First-principles data

Q: What does GW (G0W0 from PBE) give for disodium telluride (Fm-3m, #225) (uniaxial strain ε = -1.6% along [110])?
A: The calculated smallest direct gap is 3.487 eV.

Task: estimate the vdW-DF-cx result for Y<sub>3</sub>InN<sub>4</sub> (R-3m, #166).
Answer: calculated smallest direct gap 1.446 eV

Task: estimate the LDA (VWN) result for a sheet of InScSTe2.
Answer: calculated smallest direct gap 1.071 eV

Q: What does DFT (LDA) give for zinc blende cadmium(II) selenide (F-43m, #216) (at p = 1 GPa)?
A: The calculated smallest direct gap is 0.410 eV.
In experiments on CdSe (zincblende, F-43m) at ambient pressure, the band gap is 1.7 eV (300 K).